DFT results

1. PtTiGe (space group P4/nmm, #129), +1.5% biaxial strain in the (001) plane: HSE06 hybrid DFT electronic DOS in a window of about ±0.2 eV centered on the Fermi energy 0.228 states/eV per atom
2. Al4CuRh3 (space group P4/mmm, #123): DFT-LDA electronic DOS in a window of about ±0.2 eV centered on the Fermi energy 0.231 states/eV per atom
3. BiHfTe, 2D sheet, two layers, turned 180°, Te over Hf: r²SCAN+D3(BJ) electronic DOS in a window of about ±0.2 eV centered on the Fermi energy 0.433 states/eV per atom, interlayer binding energy Eb of the two sheets 0.406 J m⁻²
4. TiZr2N(11-20) surface (space group P63/mmc, #194), 4.8 Å film: HSE06 hybrid DFT electronic DOS in a window of about ±0.2 eV centered on the Fermi energy 0.627 states/eV per atom
5. ZnMnZr2 (space group P4/mmm, #123), at 5 GPa: r2SCAN meta-GGA electronic DOS in a window of about ±0.2 eV centered on the Fermi energy 0.724 states/eV per atom, average vF 3.480 10⁵ m/s
6. ScPt2Zn (space group P4/mmm), (110) surface, 4.7 Å film: DFT (PBEsol) electronic DOS in a window of about ±0.2 eV centered on the Fermi energy 0.419 states/eV per atom
7. FeZr3O (space group Pm-3m, #221): AM05+SOC (remark: not the ground state) electronic DOS in a window of about ±0.2 eV centered on the Fermi energy 0.995 states/eV per atom, largest atomic spin magnetic moment 2.636 μ_B, highest atom-resolved orbital moment mL in absolute value 0.092 μ_B
8. Cu2Rh3 (space group R-3m, #166): DFT-LDA electronic DOS in a window of about ±0.2 eV centered on the Fermi energy 1.073 states/eV per atom
9. Zn3Ni2Rh(101) surface (space group P4/mmm, #123), 8.3 Å film: AM05 electronic DOS in a window of about ±0.2 eV centered on the Fermi energy 0.568 states/eV per atom
10. MnCaPH (space group P63mc, #186): r2SCAN meta-GGA (remark: not the ground state; doubtful: it relaxed to a cell whose proportions differ from the given one's by over 8%) electronic DOS in a window of about ±0.2 eV centered on the Fermi energy 0.210 states/eV per atom, spin polarization near the Fermi level -80.00 %, largest atomic spin magnetic moment 4.275 μ_B
11. ZnFe2W (space group P4/mmm, #123): PBEsol+SOC electronic DOS in a window of about ±0.2 eV centered on the Fermi energy 0.976 states/eV per atom, largest atomic spin magnetic moment 1.380 μ_B, highest atom-resolved orbital moment mL in absolute value 0.082 μ_B
12. Sn6InCu (space group R-3, #148), -3.6% uniaxial strain along [1-100]: optB88-vdW (remark: doubtful) electronic DOS in a window of about ±0.2 eV centered on the Fermi energy 0.442 states/eV per atom, E(ε) − E(0) 0.249 meV atom⁻¹
13. PtTiSe2Te2 (space group P3m1, #156): DFT-LDA electronic DOS in a window of about ±0.2 eV centered on the Fermi energy 0.392 states/eV per atom
14. Ru3Sc4Si(110) surface (space group P4/mmm, #123), 9.1 Å film: r2SCAN meta-GGA electronic DOS in a window of about ±0.2 eV centered on the Fermi energy 0.755 states/eV per atom
15. GaCu2Pt5(100) surface (space group Pbam, #55), 5.4 Å film: HISS electronic DOS in a window of about ±0.2 eV centered on the Fermi energy 0.469 states/eV per atom
16. Zr3Li (space group P63/mmc, #194): HSE06 hybrid DFT (remark: doubtful: the average over energy may be far from the value at the Fermi level itself, and can even change the other way) electronic DOS in a window of about ±0.2 eV centered on the Fermi energy 1.040 states/eV per atom